## Al5RuNi6Si3 [R3m, No. 160]
r2SCAN results
unit cell volume (hexagonal axes, 45 atoms): 548.1 Å³

## ZnCr2ZrSe6 [Pmma]
r2SCAN+rVV10 results
unit cell volume: 1775 Å³
number of atoms in the cell: 80
volume per atom: 22.19 Å³

## RuIrGa2 [P4/mmm]
r2SCAN results
unit cell volume (4 atoms): 54.58 Å³

## ScBr2F [Immm]
vdW-DF-cx results
unit cell volume: 198.7 Å³
number of atoms in the cell: 8

## Ga2Y [P6/mmm, No. 191]
HSEsol results
conventional cell volume (3 atoms): 61.08 Å³
volume per atom: 20.36 Å³

## PbHfO3 (lead hafnate) [P63/mmc, No. 194]
SevenNet-0 (machine-learned potential) results
unit cell volume (30 atoms): 450.3 Å³

## Ta2Se [C2/m, No. 12]
r2SCAN results
unit cell volume (24 atoms): 443.8 Å³

## Co5MoTi4 [P4/mmm, No. 123]
PBEsol results
cell volume V: 125.7 Å³
number of formula units Z: 1

## In3TlAu3La [Pmm2, No. 25]
r2SCAN results
volume of the conventional unit cell: 194.6 Å³
number of atoms in the cell: 8

## HgCl (mercury(I) chloride) [I4/mmm, No. 139]
r2SCAN results
volume of the unit cell (8 atoms): 225.8 Å³

## Pd2PrSi2 [I4/mmm, No. 139]
r2SCAN results
unit-cell volume: 178.9 Å³
number of formula units Z: 2

## Ru2BiO5 [Pnma, No. 62]
r2SCAN+rVV10 results
cell volume V (Z = 4): 359.7 Å³